DFT results

## YRu3B2 in P6/mmm
DFT-PBEsol results
net moment: 0.00 μB per formula unit

## MnAu2 in I4/mmm
DFT-PBEsol results
magnetic moment per formula unit: 3.96 μB

## Mn2Fe4Al3In3 intermetallic in I4/mmm, tetragonal
WC results
remark: another spin order may be lower
magnetic moment: 11.61 μB/formula unit

## molybdenum gallium silicide Mo2GaSi3 in P4mm, tetragonal
DFT-r2SCAN results
total magnetic moment per formula unit: 0.00 μB

## Li3MgHf12N16 in Immm
DFT-r2SCAN results
net magnetic moment: 0.00 μB per formula unit

## Zr2NbAl intermetallic in Cmcm, orthorhombic
DFT-r2SCAN results
net moment per formula unit: 0.00 μB

## MoK6PO6F5 in P3m1, trigonal
DFT-r2SCAN results
magnetic moment per formula unit: 0.00 μB

## Sn5Si in C2/m
DFT-r2SCAN results
magnetic moment per formula unit: 0.00 μB

## copper molybdenum bromide Cu2MoBr6 in R-3, rhombohedral
DFT (LDA) results
net magnetic moment: 1.99 μB/formula unit

## magnesium cerium neodymium silicide Mg4CeNdSi4 in I4/mmm, tetragonal
DFT-PBEsol results
remark: another spin order may be lower
magnetic moment per formula unit: 4.00 μB

## lanthanum cadmium cobalt oxide La2CdCoO6 in R-3, rhombohedral
r2SCAN+U results
net magnetic moment per formula unit: 0.00 μB

## magnesium cobalt oxide MgCoO2 in Pmmm, orthorhombic
DFT (LDA) results
magnetic moment: 0.00 μB/formula unit

## lithium actinium neptunium sulfide LiAc2NpS6 in P2_1/c, monoclinic
DFT-r2SCAN results
total magnetic moment: 0.00 μB per formula unit

## SrCl2F4 in Fddd, orthorhombic
PBE0 results
net magnetic moment: 0.00 μB/formula unit

## chromium nickel fluoride CrNiF6 in R-3, rhombohedral
DFT-HSE06 results
magnetic moment per formula unit: 0.00 μB

## MoOF2 in Cc
r2SCAN+U results
magnetic moment: 0.00 μB per formula unit

## SbSe3 in P1, triclinic
r2SCAN+rVV10 results
magnetic moment: 0.00 μB/formula unit

## manganese nickel telluride MnNiTe2 in P-3m1, trigonal
DFT-PBE results
net moment: 3.25 μB per formula unit

## Ca3P2O8 in P-1, triclinic
DFT-r2SCAN results
net magnetic moment: 0.00 μB per formula unit

## ZnMgGe2Te4 in P3m1, trigonal
r2SCAN+rVV10 results
net moment: 0.00 μB/formula unit

## titanium aluminum antimonide Ti4AlSb2 in I4/mcm, tetragonal
DFT-r2SCAN results
remark: the magnetic order is undecided
net moment: 3.73 μB/formula unit

## Zr4Hf4RbCsN10 in P-3m1, trigonal
DFT-r2SCAN results
total magnetic moment per formula unit: 0.00 μB

## m-GaTe
HSE06+D3 results
magnetic moment per formula unit: 0.00 μB

## TaSCl in P31m
r2SCAN+rVV10 results
net magnetic moment: 0.00 μB/formula unit